At the r²SCAN+rVV10 level, a film of rhombohedral InF3(10-14) on tetragonal CuGaS2(110), lattice match 2 shows a work of separation (WoS) of 1.03 J m-2, a smallest cross-interface atomic separation of 1.86 Å and an interface dipole of 1.45 eV.
At the r²SCAN+rVV10 level, a film of α-MoB(001) on cubic C(100) (remark: this method failed a lab check: work of separation) shows a work of separation (WoS) of 3.47 J m-2.
At the r²SCAN+rVV10 level, a film of tetragonal Hf2Si(001) on fcc Au(100) shows a work of separation (WoS) of 4.47 J m-2, a smallest cross-interface atomic separation of 2.80 Å and a work function difference (Hf2Si minus Au) of -0.81 eV.
At the r²SCAN+rVV10 level, a film of cubic V3Si(110) on fluorite-type PtIn2(110) shows a work of separation (WoS) of 3.19 J m-2, a smallest cross-interface atomic separation of 2.59 Å and a work function difference (V3Si minus PtIn2) of -0.623 eV.
According to r²SCAN+rVV10, a film of cubic AlP(110) on α-SrTa2O6(001) has a work of separation (WoS) of 0.81 J m-2, a smallest cross-interface atomic separation of 1.83 Å and an interface dipole of 1.48 eV.
According to r²SCAN+rVV10, a film of orthorhombic KNbO3(010) on cubic InP(110) has a work of separation (WoS) of 0.884 J m-2, a smallest cross-interface atomic separation of 2.24 Å and an interface dipole of -1.30 eV.
At the r²SCAN+rVV10 level, the W(110)–Zr-ended SrZrO3(101) interface (remark: this method failed a lab check: a work of adhesion's change between two substrates) shows an interfacial cleavage energy of 1.94 J m-2, a min(W_sep, 2γ_metal) of 1.94 J m-2 and a wetting angle θ of 120 degrees.
At the r²SCAN+rVV10 level, Sn(100) on CoSi(110) (FeSi structure) shows an interfacial cleavage energy of 1.50 J m-2, a wetting angle θ of 0 degrees and an interlayer distance at the interface of 1.62 Å.
At the r²SCAN+rVV10 level, a film of hexagonal Hf(10-10) on hexagonal LiO(10-10), lattice match 2 (remark: this method failed a lab check: work of separation) shows a work of separation (WoS) of 5.53 J m-2.
At the r²SCAN+rVV10 level, Cc Ga2Se3(010) on Fm-3m BaO(100) shows a work of separation (WoS) of 0.819 J m-2, a smallest cross-interface atomic separation of 1.83 Å and an interface dipole of 2.50 eV.
At the r²SCAN+rVV10 level, a film of cubic Na2S(111) on antifluorite Be2C(111) shows a work of separation (WoS) of 0.335 J m-2, a smallest cross-interface atomic separation of 2.33 Å and an interface dipole of -1.37 eV.
At the r²SCAN+rVV10 level, a film of cubic YH2(111) on cubic TiC(100) shows a work of separation (WoS) of 2.04 J m-2, a smallest cross-interface atomic separation of 1.97 Å and a work function difference (YH2 minus TiC) of -1.64 eV.
According to r²SCAN+rVV10, a film of cubic KCl(100) on tetragonal YPO4(110), lattice match 2 has a work of separation (WoS) of 0.394 J m-2, a smallest cross-interface atomic separation of 2.54 Å and an interface dipole of -1.59 eV.
At the r²SCAN+rVV10 level, a film of hexagonal WSe2(0001) on orthorhombic LaYO3(100) shows a work of separation (WoS) of 0.44 J m-2, a smallest cross-interface atomic separation of 3.04 Å and an interface dipole of 0.10 eV.
According to r²SCAN+rVV10, a film of tetragonal ZnSnP2(110) on orthorhombic La2TiO5(001) has a work of separation (WoS) of 1.24 J m-2, a smallest cross-interface atomic separation of 1.96 Å and an interface dipole of 2.15 eV.
At the r²SCAN+rVV10 level, a film of L21 Co2MnGe(110) on hexagonal LaZn5(10-10) shows a work of separation (WoS) of 3.11 J m-2, a smallest cross-interface atomic separation of 2.36 Å and a work function difference (Co2MnGe minus LaZn5) of 0.550 eV.
According to r²SCAN+rVV10, a film of orthorhombic Ca3GeO(110) on cubic Ge(111), lattice match 3 has a work of separation (WoS) of 2.39 J m-2, a smallest cross-interface atomic separation of 1.85 Å and an interface dipole of -1.35 eV.
At the r²SCAN+rVV10 level, a film of B2 TiRe(100) on rhombohedral LaCuO2(01-12) (remark: this method failed a lab check: work of separation) shows a work of separation (WoS) of 2.41 J m-2.
At the r²SCAN+rVV10 level, a film of cubic CrN(100) on chalcopyrite CuInTe2(103) shows a work of separation (WoS) of 0.940 J m-2, a smallest cross-interface atomic separation of 1.95 Å and an interface dipole of -0.865 eV.
At the r²SCAN+rVV10 level, a film of cubic TiN(100) on monoclinic HfTe3(001) shows a work of separation (WoS) of 1.17 J m-2, a smallest cross-interface atomic separation of 2.94 Å and a work function difference (TiN minus HfTe3) of -2.07 eV.
According to r²SCAN+rVV10, the CuAu(101)–B-ended W2B(001) interface has an interfacial cleavage energy of 3.06 J m-2, a min(W_sep, 2γ_metal) of 2.81 J m-2, a wetting angle θ of 0 degrees and an interlayer distance at the interface of 1.63 Å.
According to r²SCAN+rVV10, a film of trigonal Ag2F(01-11) on rhombohedral Sb(0001) has a work of separation (WoS) of 0.79 J m-2, a smallest cross-interface atomic separation of 2.72 Å and a work function difference (Ag2F minus Sb) of 0.43 eV.
According to r²SCAN+rVV10, a film of cubic TiNiSn(110) on cubic BN(110) has a work of separation (WoS) of 1.43 J m-2, a smallest cross-interface atomic separation of 1.96 Å and an interface dipole of -0.749 eV.
According to r²SCAN+rVV10, a film of MAX-phase Ti2AlN(0001) on 413 MAX phase AlTi4N3(0001) has a work of separation (WoS) of 5.43 J m-2, a smallest cross-interface atomic separation of 2.96 Å and a work function difference (Ti2AlN minus AlTi4N3) of -0.00799 eV.
According to r²SCAN+rVV10, Im-3m Ta(100) on I-42d AgGaTe2(101) (remark: this method failed a lab check: work of separation) has a work of separation (WoS) of 2.67 J m-2.
At the r²SCAN+rVV10 level, a film of cubic PtSn2(110) on trigonal Si3N4(10-10) (remark: this method failed a lab check: work of separation) shows a work of separation (WoS) of 1.63 J m-2.
At the r²SCAN+rVV10 level, a film of hexagonal AlN(0001)B on 6H SiC(0001)A, lattice match 3 shows an interfacial separation energy per unit area of 7.21 J m-2, a min. cross-interface atomic distance of 1.82 Å and an interface dipole of -1.73 eV.
According to r²SCAN+rVV10, a film of rock-salt MgO(100) on hexagonal BN(0001) has a work of separation (WoS) of 0.394 J m-2, a smallest cross-interface atomic separation of 3.00 Å and an interface dipole of 0.132 eV.
At the r²SCAN+rVV10 level, a film of tetragonal Bi2O2Se(101) on rhombohedral Bi2Te3(0001) shows a work of separation (WoS) of 0.32 J m-2 and a smallest cross-interface atomic separation of 3.31 Å.
According to r²SCAN+rVV10, a film of rhombohedral Bi2Te2S(0001) on PuBr3-type DyCl3(010) has a work of separation (WoS) of 0.20 J m-2, a smallest cross-interface atomic separation of 3.73 Å and an interface dipole of 0.03 eV.
According to r²SCAN+rVV10, a film of monoclinic MoO2(10-1) on cubic AlSb(110) (remark: this method failed a lab check: work of separation) has a work of separation (WoS) of 1.27 J m-2.
At the r²SCAN+rVV10 level, a film of scheelite CaWO4(001) on tetragonal SrMoO4(001) shows a work of separation (WoS) of 1.44 J m-2, a smallest cross-interface atomic separation of 2.43 Å and an interface dipole of 0.493 eV.